r2SCAN gives a (110)-oriented surface of Nb-Pt compound Nb2Pt3 in Immm (terminated by Nb2Pt3 over Nb2Pt3) a work function of 4.9 eV.
r2SCAN predicts that a (210)-oriented surface of strontium rhodium hydride (Sr2RhH6) in Fm-3m has a work function of 2.3 eV.
r2SCAN predicts that the (10-11) surface of MoIr3 in P63/mmc (ending in MoIr over 2 Ir) has a work function of 4.6 eV.
r2SCAN predicts that the (103) surface of AgInSbS4 in Imma (ending in 2 S (out of 3 S) over S) has a work function of 5.7 eV.
r2SCAN predicts that a (100)-oriented surface of tantalum molybdenum nitride (Ta3Mo3N4) in P4mm (terminated by Ta2MoN2 over TaMo2N2) has a work function of 3.9 eV.
rMS-RPBEl gives a (110)-oriented surface of WVGeSi3 in P4mm (11.3 Å thick film) a work function of 4.0 eV.
LDA gives the (100) surface of Ta3NbP4 in Imm2 (6.6 Å film) a work function of 4.5 eV.
r2SCAN gives a (010)-oriented surface of AlMoB MAB phase in Cmcm a work function of 3.2 eV.
HSE06 gives a (001)-oriented surface of Nb-Pd compound Nb8Pd in Fmmm (13.7 Å thick film) a work function of 4.6 eV.
r2SCAN predicts that a (201)-oriented surface of hafnium zirconium silicide (HfZr5Si4) in P4/m has a work function of 4.0 eV.
r2SCAN predicts that a (10-12)-oriented surface of zirconium iron germanide (Zr2Fe3Ge) in P63/mmc has a work function of 3.4 eV.
r2SCAN predicts that a (112)-oriented surface of terbium copper silicide (TbCu2Si2) in I4/mmm has a work function of 4.4 eV.
PBEsol gives the (110) surface of TaRu3Al2 in P4/mmm (6.5 Å film) a work function of 4.8 eV.
r2SCAN predicts that a (111)-oriented surface of magnesium indium nitride (Mg6In2N) in Fm-3m (20.4 Å thick film) has a work function of 3.9 eV.
r2SCAN predicts that a (111)-oriented surface of lithium cobalt germanide (LiCo2Ge) in Fm-3m (terminated by half a layer of Li over Co) has a work function of 2.8 eV.
r2SCAN gives a (001)-oriented surface of scandium cobalt germanide (Sc3Co2Ge3) in Cmcm (terminated by ScGe over Sc) a work function of 3.6 eV.
r2SCAN gives a (10-10)-oriented surface of scandium iron arsenide (Sc6FeAs2) in P-62m (terminated by Sc over As) a work function of 3.2 eV.
r2SCAN gives a (001)-oriented surface of Ti2Sc2SbAs in I4mm (terminated by Sc over Sb) a work function of 2.5 eV.
r2SCAN gives a (10-10)-oriented surface of Li-Hg compound LiHg3 in P63/mmc (terminated by 2 Hg over LiHg) a work function of 4.0 eV.
r2SCAN predicts that a (21-30)-oriented surface of Ti-Re compound Ti2Re in P-3m1 has a work function of 4.0 eV.
r2SCAN+rVV10 gives the (312) surface of Na7Cd5 in C2/m a work function of 3.2 eV.
r2SCAN gives a (01-12)-oriented surface of cobalt silicide (Co5Si) in P-3m1 a work function of 4.9 eV.
r2SCAN predicts that a (0001)-oriented surface of Y-Sc-Ag-Sn compound YScAg2Sn2 in P3m1 (terminated by Y over Sn) has a work function of 3.1 eV.
r2SCAN predicts that a (201)-oriented surface of hafnium vanadium carbide (Hf2V2C3) in C2/m has a work function of 3.8 eV.